Simulation summary

When the point defect Hf_{Nb} (16-fold site) in rhombohedral Be3Nb in R-3m, no. 166 (1/12 substitution) is calculated with r²SCAN, the substitution energy E_sub is 0.47 eV. We ran PET-OMAD-S (machine-learned potential) on the point defect Ag_{Zn} in monoclinic O4WZn2 in C2/c, no. 15 (1/8 substitution) and found that its substitution energy E_sub is 0.81 eV. When the point defect Ti_{Mn} in tetragonal Mn2Pt9Sn in P4/mmm, no. 123 (1/4 substitution) is calculated with r²SCAN, the substitution energy E_sub is -1.90 eV. We ran HSE06 on the point defect Sr_{Ca} in orthorhombic CaPd2Sb in Pnma, no. 62 (1/8 substitution) and found that its substitution energy E_sub is 0.04 eV. We ran HSE06 on the point defect Ca_{La} in tetragonal LaPPd5 in P4/mmm, no. 123 (1/4 substitution) and found that its substitution energy E_sub is 0.37 eV. When the point defect Se_{P} (site 2 of 3) in monoclinic CuP3Si2 in Cc, no. 9 (1/18 substitution) is calculated with r2SCAN+SOC (remark: doubtful: it includes the strain energy of another functional's geometry), the substitution energy E_sub is 1.07 eV. We ran PBEsol on the point defect Li_{Ag} in cubic Ag2LaY in Fm-3m, no. 225 (1/16 substitution) and found that its substitution energy E_sub is 0.70 eV. We ran r2SCAN+D3(BJ)-ATM on the point defect Ag_{Cd} (site 2 of 2) in trigonal Cd2Se3Zn in P3m1, no. 156 (1/8 substitution) and found that its substitution energy E_sub is 1.91 eV. We ran PBEsol on Hg substituting for Al in Zr6RhAl2 in P-62m (1 in 6) (remark: doubtful) and found that its substitution energy E_sub is 0.52 eV. When S substituting for O in SrB2MnO6 in R-3 (1 in 24) is calculated with WC (remark: doubtful: it includes the strain energy of another functional's geometry), the substitution energy E_sub is 3.73 eV. When vanadium replacing Zn in beta-MoO4Zn (1/4 substitution) is calculated with HSE06 (remark: doubtful: it includes the strain energy of another functional's geometry), the substitution energy E_sub is -2.20 eV. We ran MACE-MPA-0 (machine-learned potential) on the point defect Sn_{Sb} (next to 2 Se and 4 Te) in monoclinic Ge2Sb2SeTe4 in Cm, no. 8 (1/8 substitution) and found that its substitution energy E_sub is -0.43 eV. We ran r2SCAN+rVV10 on the point defect As_{C} in monoclinic CHgN2 in P2_1/c, no. 14 (1/8 substitution) and found that its substitution energy E_sub is 2.80 eV. We ran PBEsol on the point defect Si_{P} in monoclinic CsCuNaP in P2_1/m, no. 11 (1/8 substitution) and found that its substitution energy E_sub is 2.04 eV. We ran SG4 on the point defect As_{Si} (site 1 of 3) in orthorhombic GaSi3Sr4 in Pmm2, no. 25 (1/12 substitution) (remark: doubtful: it includes the strain energy of another functional's geometry) and found that its substitution energy E_sub is -0.64 eV. We ran HSE06 on the point defect Lu_{Sr} in monoclinic AuBiO6Sr2 in C2/m, no. 12 (1/10 substitution) (remark: doubtful: it includes the strain energy of another functional's geometry) and found that its substitution energy E_sub is -0.92 eV. We ran r²SCAN on the point defect Mo_{Cr} in monoclinic AuCrSe4 in P2/m, no. 10 (1/4 substitution) and found that its substitution energy E_sub is 1.06 eV. When the point defect Bi_{Ni} in monoclinic NiO4W (1/4 substitution) is calculated with r2SCAN+rVV10 (remark: not the ground state), the substitution energy E_sub is 1.96 eV. When the point defect Sr_{K} in monoclinic KLaS4Si in P2_1, no. 4 (1/4 substitution) is calculated with PET-OMat-S (machine-learned potential), the substitution energy E_sub is -0.67 eV. When Ge substituting for P in Ag2CuPSe4 in I-4 (1 in 5) is calculated with HSE06 (remark: doubtful: it includes the strain energy of another functional's geometry), the substitution energy E_sub is -0.02 eV. We ran PBEsol on In substituting for Pb in PbBiO2F in P21/m (1 in 6) and found that its substitution energy E_sub is 0.63 eV. When the point defect Fe_{Mn} in rhombohedral Bi2MnO6Pd in R3, no. 146 (1/4 substitution) is calculated with r2SCAN+rVV10 (remark: not the ground state; doubtful: the cells may be in different spin or electronic states, so their differences needn't come from the stated change), the substitution energy E_sub is 1.88 eV. We ran PBEsol on O substituting for N (next to 3 Nb and 3 Ta) in TaNb2CN2 in P-6m2 (1 in 16) and found that its substitution energy E_sub is -0.67 eV. We ran HSE06 on the point defect Se_{P} (site 4 of 6) in trigonal AlB2P3 in P3m1, no. 156 (1/18 substitution) and found that its substitution energy E_sub is 0.94 eV. When the point defect Fe_{Sb} in tetradymite-type Sb2SeTe2 (1/14 substitution) is calculated with mBEEF (remark: doubtful: it includes the strain energy of another functional's geometry), the substitution energy E_sub is 0.47 eV. When the point defect Rb_{Cs} in trigonal Cs2F6Mo in P-3m1, no. 164 (1/6 substitution) is calculated with r²SCAN (remark: doubtful: the cells may differ in a second way, such as a distortion that only some of them made, so their differences needn't come from the stated change), the substitution energy E_sub is 0.04 eV. When C substituting for S in chalcopyrite CuGaS2 in I-42d (1 in 16) is calculated with LDA (remark: doubtful: it includes the strain energy of another functional's geometry), the substitution energy E_sub is 4.34 eV. When the point defect Be_{Ga} in SC16 AsGa in Pa-3, no. 205 (1/32 substitution) is calculated with r²SCAN, the substitution energy E_sub is 0.53 eV. We ran r²SCAN on the point defect Hf_{Cu} (site 1 of 2) in kesterite Cu2S4SnZn (1/8 substitution) and found that its substitution energy E_sub is 0.19 eV. When the point defect Ni_{Pd} in monoclinic Ca2CuPd2 in C2/m, no. 12 (1/12 substitution) is calculated with PET-OMat-S (machine-learned potential), the substitution energy E_sub is 1.08 eV. When the point defect Al_{C} (site 1 of 3) in monoclinic C3GeSi12 in Cm, no. 8 (1/6 substitution) is calculated with HSE06 (remark: doubtful: it includes the strain energy of another functional's geometry), the substitution energy E_sub is 0.54 eV. We ran HSE06 on the point defect Cd_{Ca} in rhombohedral CaHfN2 in R-3m, no. 166 (1/16 substitution) and found that its substitution energy E_sub is 3.10 eV.